Calculated properties

Formula & Space group & Theory & Remark & Result \\
\hline
Li2MoO3 (lithium molybdate(IV)) & C2/m & DFT-r2SCAN & - & mean-field transition temperature TMF 1080 K; TCW -1260 K; spin-wave bandwidth 380 meV; largest spin-wave velocity 150 km/s; lowest magnon propagation speed 17 km/s \\
Li3TiV3O8 & C2/m & DFT-r2SCAN & - & mean-field transition temperature TMF 351 K; TCW -128 K \\
Fe2Sc3Zn & P4/mmm & DFT-r2SCAN & - & mean-field transition temperature TMF 1510 K; TCW 1510 K; spin-wave bandwidth 804 meV \\
Na2O9SrV3 & P2_1/c & r²SCAN+U & - & mean-field transition temperature TMF 16 K; TCW -16 K; spin-wave bandwidth 8.5 meV; largest spin-wave velocity 6.9 km/s; lowest magnon propagation speed 0.38 km/s \\
CaMn2O6 & C2/m & DFT-r2SCAN & - & mean-field transition temperature TMF 586 K; spin-wave bandwidth 199 meV; largest spin-wave velocity 51 km/s \\
Ba2F8Ir & C2/m & DFT-r2SCAN & - & mean-field transition temperature TMF 5.4 K; TCW -5.5 K \\
Rb2K2RhO4 & C2/m & DFT-r2SCAN & - & mean-field transition temperature TMF 5.6 K; TCW -4.4 K \\
FrCoAlF6 & Imma & r²SCAN+U & - & mean-field transition temperature TMF 36 K; TCW -36 K; spin-wave bandwidth 6.2 meV; largest spin-wave velocity 3.4 km/s; lowest magnon propagation speed 0.56 km/s \\
MoS6V2 & C2/m & DFT-r2SCAN & The state that began with all its spins parallel has moments of quite other sizes, and lies 10 meV per spin above this order in r2SCAN+rVV10, which is far less than in the model. So its spins don't follow the model, and none of these values can be relied on & mean-field transition temperature TMF 188 K; spin-wave bandwidth 306 meV \\
CsSrFeF6 & Imma & r²SCAN+U & - & mean-field transition temperature TMF 144 K; TCW -146 K; spin-wave bandwidth 15 meV; largest spin-wave velocity 8.4 km/s; lowest magnon propagation speed 1.5 km/s \\
AgIO6Rh & P-31c & DFT-r2SCAN & - & mean-field transition temperature TMF 154 K; TCW 154 K; spin-wave bandwidth 120 meV \\
NiRuF5 & C2/c & r²SCAN+U & - & mean-field transition temperature TMF 67 K; TCW -44 K; spin-wave bandwidth 32 meV; largest spin-wave velocity 5.7 km/s; lowest magnon propagation speed 0.62 km/s \\
Sr3La3Zn2RuO12 & Cm & DFT-r2SCAN & - & mean-field transition temperature TMF 32 K; TCW -36 K \\
CaFeP & P4/nmm & DFT-r2SCAN & - & mean-field transition temperature TMF 1750 K; TCW 1750 K; spin-wave bandwidth 520 meV \\
PdGaF5 & Immm & DFT-r2SCAN & - & mean-field transition temperature TMF 159 K; TCW -192 K \\